Calculations on orthorhombic CZSiS with rVV10 yield a heat of formation of -0.59 eV atom⁻¹.
Calculations on CaLa4Mg5 (P4/mmm) with DFT (r2SCAN) yield a worst-axis resistivity scaling figure of merit ρ0 × λ of 33.6 ×10⁻¹⁶ Ω m² and a degree of transport spin polarisation of 0.0 %.
With hybrid DFT (HSE06), we obtain for ordered CuCNSe0.5S0.5 (Pm) (superlattice with 3/3 periodicity) a hole conductivity effective mass (directional harmonic mean) of 0.634 m_0.
Calculations on Fr2TlEuF6 (Fm-3m) with r2SCAN shifted to the HSE06 gap yield a threshold energy for direct absorption of 10 per micrometer of 3.39 eV, a direct optical absorption coefficient α at λ = 589 nm of 0.00 per μm and a maximum theoretical PV efficiency for a 0.5-micrometer-thick absorber (direct absorption only) of 2.4 %.
Calculations on AgZnPS4 (Pna21) with DFT (r2SCAN) yield an upper bound on the polarization switching barrier of 285 meV per atom, an upper bound on the polar well depth of 285 meV per atom, an upper bound on the theoretical polarization switching field of 57.6 MV/cm and an energy of the nonpolar reference structure relative to the polar phase of 285 meV per atom.
Calculations on the (001) surface of Rb3Mn2Cl7 (I4/mmm) (ending in Cl over Rb) with r2SCAN+U+rVV10 yield a sphere-integrated magnetisation of the outermost manganese atoms of 4.43 μ_B.
With DFT (PBEsol), we obtain for RhPtAs (F-43m) an average volume per atom of 15.9 A^3/atom.
Calculations on Ag6Cd3Sb4Se9S3 (P1) with DFT (r2SCAN) yield a theoretical energy gap of 1.05 eV.
Calculations on the Y_{Hf}–Sc_{Hf} center in monoclinic hafnium dioxide with hybrid DFT (HSE06) (remark: the host may rearrange around Sc_Hf–Y_Hf(+2); the host may rearrange around Sc_Hf–Y_Hf(+1)) yield a (2+/+) level relative to the valence band maximum of 0.17 eV and a (2+/+) level's depth below the conduction band minimum of 5.52 eV.
Calculations on SiC (110) [F-43m] on an Ag3PO4 (110) substrate with r2SCAN+rVV10 yield a work of separation of 2.46 J m-2, a shortest interatomic distance across the interface of 1.70 Å and a dipole potential step across the interface of 1.07 eV.
Calculations on C7H5Cl2NS (P21/c) with r2SCAN + SOC yield a r2SCAN Eg w/ SOC of 2.94 eV.
Calculations on crystalline MoTi on amorphous Al2O3 with 7 O/nm² between them with r2SCAN with HSE06 band edges (remark: a learned potential made the glass; doubtful) yield a p-type Schottky barrier of 3.783 eV.
Calculations on ScHf3Pt12 (P4/mmm) with DFT (r2SCAN) yield a bare intraband plasma frequency ħω_p of 3.10 eV, a total solar absorptance of an opaque surface of 46 %, a visible transmittance T_vis at a film thickness of 10 nm of 14 %, a width of the hyperbolic region of 0.00 eV and a mean ε2 over 800–2500 nm (interband only, no Drude term) of 14.
Calculations on YSb (100) on an Ag2SeO4 (001) substrate with r2SCAN+rVV10 yield a shortest interatomic distance across the interface of 2.27 Å and a dipole potential step across the interface of -1.32 eV.
Calculations on BaCu3B2 (P6/mmm) with TM yield a density of electronic states g(E) within roughly 0.2 eV on either side of the Fermi level of 0.393 states/eV per atom.
Calculations on LiCo2O4 (C2/c) with r2SCAN+U yield an E_above_hull of 7 meV per atom and a calculated density of 4.96 g/cm3.
With r2SCAN + SOC, we obtain for LaMg2VN4 (Pmn21) a spin-orbit-induced spin splitting in the valence band of 0.00 meV and a spin splitting ΔCB of 9 meV.
Calculations on Ga2SiTe5 (P21) with r2SCAN+rVV10 yield a calculated density of 5.29 g/cm3, an E_compound − E_competing phases of 35 meV per atom and an atomisation energy per atom of 3.16 eV atom⁻¹.
Calculations on AcMgTlH (P4/nmm) with DFT (r2SCAN) yield a bare intraband plasma frequency ħω_p of 3.74 eV, a smallest principal value of unscreened ħω_p of 3.06 eV, a lowest-energy plasmon of 10.85 eV, a total solar absorptance of an opaque surface of 48 %, a visible transmittance T_vis at a film thickness of 10 nm of 21 % and a width of the hyperbolic region of 0.00 eV.
Calculations on Co2Ta9S6 (P-62m) with DFT (PBEsol) yield a theoretical energy gap of 0.00 eV.
Calculations on the O_{i}–Ti_{In} center in bixbyite indium sesquioxide (Ia-3) with hybrid DFT (HSE06) yield a (2+/+) level relative to the valence band maximum of 0.51 eV, a (2+/+) level's depth below the conduction band minimum of 2.09 eV, a (+/-) level relative to the valence band maximum of 2.18 eV and a (+/-) level's depth below the conduction band minimum of 0.42 eV.
Calculations on Fe6PdPt5 (Immm) with DFT (r2SCAN) yield a logarithmic derivative of the magnetic moment with respect to volume of 0.41 and a K of 210 GPa.
Calculations on Sr3Y2BiCu3FeO12 (Amm2) with r2SCAN+U yield a distance between the nearest iron and oxygen atoms of 1.89 Å, a distance between the nearest copper and oxygen atoms of 1.92 Å, a distance between the nearest bismuth and oxygen atoms of 2.09 Å, a distance between the nearest yttrium and oxygen atoms of 2.32 Å and a distance between the nearest strontium and oxygen atoms of 2.41 Å.
Calculations on Cu6Sn5 (100) on an Au (110) substrate with r2SCAN+rVV10 yield a work of separation of 2.28 J m-2, a shortest interatomic distance across the interface of 2.57 Å and a contact potential Vc of -0.474 eV.